Calculated properties

intermetallic NiAuAgIn₂ (space group P3m1), -2% uniaxial strain along [11-20] / r²SCAN / lattice parameter along the a axis: 4.495 Å / cell parameter along the c axis: 5.537 Å / density ρ: 10.36 g cm⁻³ / mean nearest-neighbor separation: 2.684 Å / shortest Ni–X distance (X in the first shell): 2.609 Å / longest Ni–neighbour distance in the first coordination sphere: 3.210 Å
C15H13N3O2 (space group P-1) / r2SCAN+rVV10 / computed E_g: 3.22 eV
Bi₂TeO₆ (space group Aea2), -0.75% biaxial strain in the (001) plane / r²SCAN / longest O–neighbour distance in the first coordination sphere: 2.376 Å / (001) out-of-plane strain: 0.370 %
intermetallic YPd₂Bi (space group Pmmn) / r²SCAN / Re(ε) at 633 nm: -4.5 / imaginary part of the dielectric constant at a wavelength of 633 nm: 18
lithium cobalt sulfide LiCo₅S₈ (space group F-43m), at 600 K / r²SCAN / median free path ℓ of the phonons that carry heat: 72 nm / median group velocity v_g of the heat carriers: 3.1 km s⁻¹ / median phonon lifetime (heat-carrying modes): 16 ps
MgScGaS4 (space group Pnma) / r²SCAN / B/G: 1.94 / longitudinal acoustic velocity: 5.98 km s⁻¹ / transverse sound velocity: 3.31 km s⁻¹ / mean sound speed: 3.69 km s⁻¹ / Debye temperature: 399 K / κ_L,min: 0.93 W/(m K)
tungsten cobalt platinum silicide W₂CoPtSi₂ (space group R-3m) / r²SCAN / volume: 16.1 Å³ per atom
intermetallic Ba₂Pt (space group R-3m) / SevenNet-0 (machine-learned potential) / volume: 49.7 Å³ per atom
Sr₃Sc₂Si₃O₁₂ (space group Ia-3d) / r²SCAN / enthalpy of formation: -3.41 eV per atom
PuHBrCl (space group R3m) / r2SCAN+rVV10 / energy above the convex hull: 0.0 meV/atom / E_coh: 3.93 eV per atom / density ρ: 6.75 g cm⁻³ / formation energy E_f calculated with spin–orbit coupling (SOC): -1.700 eV per atom
Nd₂Ta₂O₇Cl₂ (40-1) surface (space group C2/m), outermost layer Cl, subsurface O / r²SCAN / surface energy: 0.86 J/m2
calcium gallium arsenide CaGa₂As₂ (space group R-3m), Ge on the As site (Ge_As), in the growth that favours it most / r2SCAN with HSE06 band edges (remark: Its formation energy is below zero at every Fermi level, so either the crystal takes up this defect in bulk, or a competing phase that would limit it isn't listed) / formation energy with the Fermi level at midgap: -0.38 eV
AlSnSbO₆ (space group P-31c), antisite Al on the Sn sublattice (Al_Sn), in the growth that favours it most / r2SCAN with HSE06 band edges (remark: further charges may be stable) / formation energy with the Fermi level at midgap: 2.03 eV
magnesium zinc oxide Mg₄ZnO₅ (space group C2/m) / PBEsol / lowest zone-center optical phonon frequency (negative if imaginary): 146.6 1/cm / direction-averaged optical dielectric constant: 3.506 / mean κ_lat (T = 300 K): 15.15 W/(m K) / directionally averaged lattice thermal conductivity at 300 K without isotope scattering: 15.71 W/(m K) / orientationally averaged refractive index in the long-wavelength limit: 1.873
magnesium arsenide MgAs₂ (space group I4₁22) / HSEsol / computed E_g: 1.44 eV
ZnCm₂(SO₄)₂(TeO₃)₂ (space group P-1) / r²SCAN / energy above the convex hull: 0.0 meV/atom / E_coh: 4.83 eV per atom / density ρ: 6.11 g cm⁻³ / total moment μ_tot: 0.00 μB per formula unit / formation energy E_f calculated with spin–orbit coupling (SOC): -1.991 eV per atom
Pt(NO₃)₂ (space group P2₁/c) / r2SCAN+rVV10 / average Pt Bader charge: 1.09 e / average N Bader charge: 0.89 e / average O Bader charge: -0.48 e
Fe₃B₇O₁₃I (space group R3c) / r2SCAN+U / electron effective mass in the ab plane: 28 m_e / electron effective mass along [001]: 42 m_e
calcium plutonium fluoride CaPu₂F₇ (space group R-3m) / r²SCAN / enthalpy of formation: -4.01 eV per atom
RbZn(HSeO₃)₂Cl (space group P2/c), F on the O site (F_O), site 4g at 0.03 0.22 0.93 / HSE06 / (+1/0) defect level above the top of the valence band: 2.68 eV / (+1/0) defect level below the bottom of the conduction band: 3.22 eV / (0/-1) defect level above the top of the valence band: 3.41 eV / (0/-1) defect level below the bottom of the conduction band: 2.50 eV
intermetallic Pd₃PtAu₂ (space group P4/mmm) / r²SCAN / density of states at the Fermi level: 0.73 per eV per atom
intermetallic CaPdGa (space group Pnma) / r²SCAN / number of electrons in occupied 4d states per Pd atom: 9.4 / occupied Pd 4d band centre relative to E_F: -3.25 eV / number of electrons in occupied 4s states per Ga atom: 1.4 / occupied Ga 4s band centre relative to E_F: -6.27 eV / number of electrons in occupied 4p states per Ga atom: 2.5 / occupied Ga 4p band centre relative to E_F: -2.34 eV
P4/mmm TiAl(101) on R-3m PtCoO2(0001) / r2SCAN+rVV10 / ideal work of separation (W_sep): 7.37 J/m2 / closest atomic contact across the interface: 2.54 Å / contact potential difference Φ(TiAl) − Φ(PtCoO₂): -0.851 eV
intermetallic TaW₃ (001) surface (space group Immm), outermost layer 2 W, subsurface TaW / r²SCAN / E_vac − E_F: 4.82 eV